Calculations on amorphous Si–Al–O–N (23.5 at.% Si, 15.7 at.% Al, 41.4 at.% O and 19.5 at.% N) with r²SCAN+rVV10 (remark: a learned potential made the glass; this method failed its lab check; its conductivities tend to be low) yield an Allen–Feldman thermal conductivity κAF at room temperature of 1.18 W m⁻¹ K⁻¹ and a thermal diffusivity D at room temperature of 0.563 mm²/s.

With r²SCAN+rVV10, we obtain for amorphous GeSbSe (atomic ratio Ge:Sb:Se = 31:22:47) (remark: a learned potential made the glass; this method failed its lab check; its conductivities tend to be low) an Allen–Feldman thermal conductivity κAF at room temperature of 0.173 W m⁻¹ K⁻¹ and a thermal diffusivity D at room temperature of 0.124 mm²/s.

With r²SCAN+rVV10, we obtain for amorphous SiN1.151 (density 2.68 g/cm³) (remark: a learned potential made the glass; this method failed its lab check; its conductivities tend to be low) an Allen–Feldman thermal conductivity κAF at room temperature of 1.23 W m⁻¹ K⁻¹ and a thermal diffusivity D at room temperature of 0.647 mm²/s.

Calculations on amorphous Ta–Al–Zr–Ba–O (18.7 at.% Ta, 5.7 at.% Al, 5.7 at.% Zr, 1.6 at.% Ba and 68.3 at.% O) with r²SCAN+rVV10 (remark: a learned potential made the glass; this method failed its lab check; its conductivities tend to be low) yield an Allen–Feldman thermal conductivity κAF at room temperature of 0.728 W m⁻¹ K⁻¹ and a thermal diffusivity D at room temperature of 0.324 mm²/s.

Calculations on amorphous In–Ge–Zr–O (22.6 at.% In, 9.3 at.% Ge, 5.2 at.% Zr and 62.9 at.% O) with r²SCAN+rVV10 (remark: a learned potential made the glass; this method failed its lab check; its conductivities tend to be low) yield an Allen–Feldman thermal conductivity κAF at room temperature of 0.758 W m⁻¹ K⁻¹ and a thermal diffusivity D at room temperature of 0.310 mm²/s.

With r²SCAN+rVV10, we obtain for amorphous Hf51Al26Ti23 oxide (remark: a learned potential made the glass; this method failed its lab check; its conductivities tend to be low) an Allen–Feldman thermal conductivity κAF at room temperature of 0.872 W m⁻¹ K⁻¹ and a thermal diffusivity D at room temperature of 0.346 mm²/s.

With r²SCAN+rVV10, we obtain for amorphous Si50B30P20 oxide (remark: a learned potential made the glass; this method failed its lab check; its conductivities tend to be low) an Allen–Feldman thermal conductivity κAF at room temperature of 0.787 W m⁻¹ K⁻¹ and a thermal diffusivity D at room temperature of 0.459 mm²/s.

With r²SCAN+rVV10, we obtain for amorphous GeSbSe (atomic ratio Ge:Sb:Se = 15:18:67) (remark: a learned potential made the glass; this method failed its lab check; its conductivities tend to be low) an Allen–Feldman thermal conductivity κAF at room temperature of 0.143 W m⁻¹ K⁻¹ and a thermal diffusivity D at room temperature of 0.111 mm²/s.